At the DFT-r2SCAN level, Co9Mn2Sc (R-3m, rhombohedral) shows a net magnetization of 1.77 T and a spin polarisation at the Fermi level of -67 %.
According to DFT-r2SCAN, MoFe2 (Fd-3m) has a net magnetization of 1.59 T and a spin polarisation at the Fermi level of 31 %.
At the DFT-r2SCAN level, C2GdRu (Cmcm, orthorhombic) shows a net magnetization of 1.51 T and a spin polarisation at the Fermi level of 1 %.
At the DFT-r2SCAN level, Li2MnScS4 (P2/m) shows a net magnetization of 0.34 T and a spin polarisation at the Fermi level of 100 %.